With DFT (r2SCAN), we obtain for Al5Zr13Sc2 (#139) a conventional cell volume of 840.8 Å³ and a number of formula units Z of 2.